r²SCAN+rVV10+SOC run on Mo2WVSi8 (Cmm2) finished: unit cell volume = 315.1 Å³, number of formula units Z = 2, volume per atom = 13.13 Å³